Computed values

Within HSE12, Cs2CaS2 in Ibam is found to have a volume of the conventional unit cell of 764.0 Å³ and a number of atoms in the cell of 20.
Sc4Ir5In in P4/mmm was studied in DFT-r2SCAN, where its conventional cell volume (Z = 1) equals 165.9 Å³.
Within r2SCAN+rVV10, β-magnesium arsenide in P-3m1 is found to have a volume of the conventional unit cell (Z = 1) of 105.0 Å³.
Within rev-vdW-DF2, ordered W0.25Mo0.75Te2 in Pmm2 is found to have a volume of the conventional unit cell (12 atoms) of 304.6 Å³.
RbVO2(SO4) in P212121 was studied in DFT-r2SCAN, where its unit-cell volume (36 atoms) equals 540.0 Å³.
Within DFT-r2SCAN, ordered Si0.5Sn0.5 in Pnnm is found to have a unit cell volume (8 atoms) of 216.3 Å³ and a volume per atom of 27.03 Å³.
Within vdW-DF, AlBN2 in Pmm2 is found to have a unit-cell volume of 198.4 Å³, a number of formula units Z of 4 and a volume per atom of 12.40 Å³.
ZrBeSi in P63/mmc was studied in DFT-r2SCAN, where its volume of the unit cell (6 atoms) equals 87.06 Å³ and its volume per atom equals 14.51 Å³.
Within DFT-PBEsol, NiAuSn in I4/mmm is found to have a volume of the unit cell (12 atoms) of 203.6 Å³ and a volume per atom of 16.96 Å³.
GaAl2As2Sb in P3m1 was studied in DFT-r2SCAN, where its cell volume V equals 149.9 Å³, its number of atoms in the cell equals 6 and its volume per atom equals 24.98 Å³.
KLiAgVTe4 in I-4 was studied in DFT-HSE06, where its conventional cell volume (Z = 2) equals 531.9 Å³.
TaRh2Al in P4/mmm was studied in SCAN+rVV10, where its conventional cell volume equals 56.32 Å³ and its number of atoms in the cell equals 4.
ZnHfO3 in R3c was studied in DFT-PBEsol, where its conventional cell volume (hexagonal axes, 30 atoms) equals 344.1 Å³ and its volume per atom equals 11.47 Å³.
Ba2SrAl2N4 in Pnma was studied in DFT-r2SCAN, where its unit cell volume (36 atoms) equals 613.8 Å³.
Within CHGNet 0.3.0 (machine-learned potential), HfWO5 in Pmma is found to have a cell volume of 182.5 Å³ and a number of formula units Z of 2.
CaTi2SnO6 in Pmn21 was studied in r2SCAN+rVV10, where its unit-cell volume equals 233.8 Å³ and its number of atoms in the cell equals 20.
Within PET-MAD-S 1.6 (machine-learned potential), wolframite-type MgWO4 in P2/c is found to have a unit cell volume (Z = 2) of 130.8 Å³.
Within DFT-HSE06, PbMgO(CO3) in Pnma is found to have a volume of the unit cell (28 atoms) of 365.4 Å³.
Hg2FeWO6 in P-1 was studied in r2SCAN+U, where its volume of the unit cell (Z = 2) equals 329.2 Å³.
Within DFT-r2SCAN, NaInSe2 in I-42d is found to have a cell volume V of 486.2 Å³ and a number of atoms in the cell of 16.
Within DFT-r2SCAN, YSc2Rh in Pnma is found to have a cell volume V of 372.2 Å³ and a number of formula units Z of 4.
Within DFT-PBE, sudburyite (palladium antimonide) is found to have a volume of the unit cell (4 atoms) of 84.36 Å³.
Within PET-OMat-S (machine-learned potential), ZrCuSn2 in P4/nmm is found to have a unit cell volume of 163.0 Å³ and a number of formula units Z of 2.
Ba2Sc2O5 in P4/nmm was studied in DFT-r2SCAN, where its conventional cell volume equals 289.3 Å³ and its number of formula units Z equals 2.
Within PET-OMat-S (machine-learned potential), CoMoIrRh in Pmmm is found to have a cell volume (4 atoms) of 54.41 Å³.
inverse perovskite Ba3PbO was studied in PET-OMAD-S (machine-learned potential), where its unit cell volume equals 160.1 Å³ and its number of atoms in the cell equals 5.
Within MACE-MPA-0 (machine-learned potential), Hg2SiSe4 in I-4 is found to have a cell volume V (Z = 2) of 389.6 Å³.
ordered PbSe0.75S0.25 in Pm-3m was studied in WC, where its cell volume V equals 227.0 Å³ and its number of atoms in the cell equals 8.
Zn5Ga16Sn3As24 in P2 was studied in DFT-r2SCAN, where its unit-cell volume (48 atoms) equals 1118 Å³.
cadmium selenide in Fm-3m was studied in rSCAN, where its cell volume V (8 atoms) equals 183.2 Å³.
hexagonal iron germanide in P6/mmm was studied in DFT-PBE, where its conventional cell volume (6 atoms) equals 86.23 Å³.
Y2Ru3Pt in R-3m was studied in DFT-r2SCAN, where its unit-cell volume (hexagonal axes, 18 atoms) equals 321.3 Å³.